When Fm-3m Ag(111) on R-3m CaUO4(01-12) is calculated with r2SCAN+rVV10, the shortest distance across is 2.30 Å and the interface dipole is 0.0772 eV.

We ran r2SCAN+rVV10 on Cu3VSe4(100) with a Cu3NbSe4(100) overlayer and found that its shortest distance across is 2.38 Å.

We ran r2SCAN+rVV10 on BeTe(110) with a ScSi(010) overlayer and found that its shortest distance across is 2.55 Å and its interface dipole is -1.58 eV.

We ran r2SCAN+rVV10 on B(01-12) with a Mo(100) overlayer and found that its shortest distance across is 2.06 Å and its interface dipole is -0.735 eV.

When Y3GaO6(110) with an Au(100) overlayer is calculated with r2SCAN+rVV10, the shortest distance across is 2.32 Å and the interface dipole is 1.36 eV.

When CaGeN2(110) with a Sb2Te(0001) overlayer is calculated with r2SCAN+rVV10, the shortest distance across is 2.04 Å and the interface dipole is 1.23 eV.

When Pm-3m LaSn3(111) on R-3m RbLaO2(0001) is calculated with r2SCAN+rVV10, the shortest distance across is 3.89 Å and the interface dipole is 2.01 eV.

When CaO(100) with a NiGe(001) overlayer is calculated with r2SCAN+rVV10, the shortest distance across is 1.92 Å and the interface dipole is 2.52 eV.

When BP(100) with a Cs2PbCl6(100) overlayer is calculated with r2SCAN+rVV10, the shortest distance across is 2.11 Å.

When Sr3SiO5(110) with a Mo2C(010) overlayer is calculated with r2SCAN+rVV10, the shortest distance across is 1.92 Å and the interface dipole is 2.70 eV.

When TiNb3O6(10-11) with a Pd3S(110) overlayer is calculated with r2SCAN+rVV10, the shortest distance across is 2.05 Å and the interface dipole is 0.30 eV.

We ran r2SCAN+rVV10 on GaTe(20-1) with a Mo2N(101) overlayer and found that its shortest distance across is 2.58 Å and its interface dipole is -0.504 eV.

When SnS(100) with a Ni3Sn4(20-1) overlayer is calculated with r2SCAN+rVV10, the shortest distance across is 2.59 Å and the interface dipole is 0.141 eV.

We ran r2SCAN+rVV10 on C-type Pr2O3(110) with a Tm(0001) overlayer and found that its shortest distance across is 2.09 Å and its interface dipole is 2.27 eV.

We ran r2SCAN+rVV10 on Pm-3m SrHg(100) on I4/mmm Pr2O2Te(102) and found that its shortest distance across is 2.66 Å and its interface dipole is 1.27 eV.

We ran r2SCAN+rVV10 on Dy2O3(110) with a Ti5Si3(10-10) overlayer and found that its shortest distance across is 1.92 Å and its interface dipole is 2.56 eV.

When Fd-3m YRh2(110) on Pnma YFeO3(100) is calculated with r2SCAN+rVV10, the shortest distance across is 2.21 Å and the interface dipole is -0.05 eV.

When NbAs(001) with a Pd(111) overlayer, lattice match 2 is calculated with r2SCAN+rVV10, the shortest distance across is 2.53 Å.

We ran r2SCAN+rVV10 on P63/mmc Sr(10-11) on F-43m TiPtGe(100) and found that its shortest distance across is 3.17 Å and its interface dipole is -1.82 eV.

We ran r2SCAN+rVV10 on BaPdS2(110) with an YBO3(100) overlayer and found that its shortest distance across is 2.54 Å.

When cubic ZnS(100) with a ZrC(100) overlayer is calculated with r2SCAN+rVV10, the shortest distance across is 2.01 Å and the interface dipole is -0.845 eV.

We ran r2SCAN+rVV10 on MgF2(100) with a MoB(001) overlayer and found that its shortest distance across is 2.22 Å and its interface dipole is -0.17 eV.

When Bi2SiO5(100) with an IrGe(001) overlayer is calculated with r2SCAN+rVV10, the shortest distance across is 1.84 Å and the interface dipole is 0.0192 eV.

We ran r2SCAN+rVV10 on Si2N2O(110) with a PdF4(010) overlayer and found that its shortest distance across is 1.64 Å.